When the 99Ru Mössbauer spectrum of Fr2RuBr6 [Fm-3m] is calculated with r2SCAN+rVV10, the δIS (Ru, rel. to Ru metal) is -0.48 mm/s, the Ru quadrupole interaction eQV_zz is -1.55 mm/s, the Vzz(Ru) is -20.1 ×10²¹ V/m² and the Ru quadrupolar asymmetry parameter ηQ is 0.00.